DFT results

We ran r2SCAN on intermetallic GdOs₂ (P6₃/mmc) and found that its width of hyperbolic range is 0.00 eV and its mean interband ε2 from 800 to 2500 nm is 47.

We ran strained cells' stresses (r²SCAN) on the copper gallium tin telluride CuGaSnTe₄ (I4̄) (temperature: 600, bands: hse06, carriers: electrons, doping: 19) and found that its longitudinal modulus, as AMSET was given it is 58 GPa.

When cubic perovskite thallium manganese trichloride is calculated with r²SCAN+U+rVV10, the electron density of states mass is 0.92 m_e, the effective density of conduction states at 300 K is 2.2e+19 per cm³, the distance to the next conduction band of its spin is 0.43 eV, the hole mass is 2.8 m_e, the hole density of states mass is 13 m_e and the effective density of valence states at 300 K is 1.2e+21 per cm³.

When ordered Ta₁.₅Nb₀.₅O₅ (P1) (+3% axial strain in the [100] direction) is calculated with PET-OMat-S+D3(BJ) (machine-learned potential), the energy relative to the unstrained cell is 5.420 meV/atom and the uniaxial stress, positive in tension is 4.720 GPa.

We ran r²SCAN shifted to the HSE06 gap on the holmium silver selenide HoAgSe₂ (I4₁md) (remark: 4f levels left out) and found that its computed onset above band gap is 1.19 eV, its onset of direct absorption at 10 per μm is 3.16 eV, its direct absorption at 589 nm is 0.00 per μm and its efficiency of an ideal solar cell 0.5 μm thick by direct absorption is 4.6 %.

When MgScNH₂ (P3m1) is calculated with r2SCAN, the density is 2.92 g/cm³, the energy above competing phases is 95 meV/atom and the cohesive energy is 3.98 eV/atom.

When Ge2As2Te5 (P-3m1) (-1.5% uniaxial strain along [11-20]) is calculated with r²SCAN+rVV10, the volume is 27 Å³ per atom.

When intermetallic FePd₇ (Fm3̄m) is calculated with SevenNet-0 (machine-learned potential), the volume is 15 Å³ per atom.

We ran r2SCAN on the intermetallic Ag₃Zn₄(112̄0) surface (P6₃/m) and found that its work function is 4.4 eV.

When CoAgPtNiAl₄ (Pmmm) (1/1 SL) is calculated with r2SCAN (remark: doubtful: it includes the strain energy of another functional's geometry), the formation energy is -0.6 eV per atom.

When tetragonal strontium molybdate(VI) (r2SCAN-optimized structure) is calculated with HSE06, the computed least direct gap is 5.25 eV.

When RbGeTaS₅ (P1̄) is calculated with r²SCAN+rVV10, the elastic constant (C44) is 21.2 GPa, the elastic constant (C55) is 14.4 GPa, the elastic constant (C66) is 7.5 GPa, the elastic constant (C14) is -4.8 GPa, the elastic constant (C15) is 3.3 GPa and the elastic constant (C16) is -0.5 GPa.

When the (111) surface of TmNiBi (F-43m) (ending in Tm over Ni) is calculated with r2SCAN, the work function is 3.3 eV.

When the titanium ruthenium germanide Ti₃Ru₄Ge (Pmmm) is calculated with r2SCAN, the colour CIELAB (L*) is 81, the colour CIELAB (a*) is 1, the colour CIELAB (b*) is -1 and the colour CIELAB (C*) is 1.

When NaAB (Pbca) is calculated with r²SCAN+rVV10, the mean on site force constant (Na) is 46 N/m, the mean on site force constant (B) is 487 N/m, the mean on site force constant (N) is 679 N/m and the mean on site force constant (H) is 188 N/m.

We ran r²SCAN+rVV10 on the (210) facet of zirconium platinum nitride Zr₄Pt₂N (Fd3̄m) and found that its surface energy is 2.5 J/m².